Computed values

[MACE-MPA-0 (machine-learned potential)] Co7Au (Fm-3m): volume of the unit cell = 380.2 Å³, number of atoms in the cell = 32
[r2SCAN+rVV10] monoclinic Sr4SiI4 (C2/m): conventional cell volume = 722.2 Å³, number of atoms in the cell = 18, volume per atom = 40.12 Å³
[HSE06] chalcopyrite copper gallium sulfide: unit cell volume (Z = 4) = 303.2 Å³
[LDA] trigonal Ge2Ga2Te5 (P-3m1): unit cell volume (Z = 1) = 232.5 Å³
[r2SCAN+rVV10] monoclinic UK2Te3 (C2/m): unit-cell volume (Z = 4) = 896.6 Å³
[PET-OMat-S (machine-learned potential)] monoclinic Co3Pt2PdO6 (C2/m): volume of the conventional unit cell = 251.7 Å³, number of atoms in the cell = 24
[r2SCAN+rVV10] Ba3Sn2O5(OH)4 (C2/m): unit cell volume (Z = 2) = 422.3 Å³, volume per atom = 11.73 Å³
[PBEsol] KYSi2O6 (I-42m): conventional cell volume = 188.0 Å³, number of formula units Z = 2, volume per atom = 9.400 Å³
[PBEsol] hcp iridium: cell volume = 28.22 Å³, number of atoms in the cell = 2
[r2SCAN+U] monoclinic TiGeRuO6 (P21/c): cell volume V = 365.8 Å³, number of atoms in the cell = 36
[r2SCAN] orthorhombic BeCdSe2 (Pna21): volume of the conventional unit cell (16 atoms) = 355.7 Å³
[optB88-vdW] ZnTe (F-43m): unit cell volume = 232.4 Å³, number of formula units Z = 4